Formula; Space group; Method; Remark; Result
Sc6TeSe3; P21/m; DFT-r2SCAN; -; total spin mag. moment incl. SO coupling 0.85 μB per formula unit
intermetallic Ag2ZrAl; Fm-3m; DFT-r2SCAN; -; "ρ_calc 7.72 g cm⁻³; energy above the convex hull of competing phases 111 meV/atom; cohesive energy Ec 3.92 eV atom⁻¹; DOS at the Fermi level 0.33 per eV per atom"
Mn3Ni9Ga3Al; Pm-3m; DFT-r2SCAN; -; "orbital-resolved DOS at EF for Mn 3d (eV⁻¹ per Mn atom) 0.24; orbital-resolved DOS at EF for Ni 3d (eV⁻¹ per Ni atom) 0.78; orbital-resolved DOS at EF for Ga 4s (eV⁻¹ per Ga atom) 0.045; orbital-resolved DOS at EF for Ga 4p (eV⁻¹ per Ga atom) 0.33; orbital-resolved DOS at EF for Al 3p (eV⁻¹ per Al atom) 0.34"
intermetallic NbCo5; F-43m; DFT-r2SCAN; metallic, and in good metals electrons carry most of the heat; "ratio of bulk to shear moduli (K/G) 3.11; speed of longitudinal sound waves 5.73 km s⁻¹; shear sound velocity 2.72 km s⁻¹; Debye velocity 3.06 km s⁻¹; Debye temperature 398 K; amorphous limit of the lattice thermal conductivity 1.2 W/(m·K)"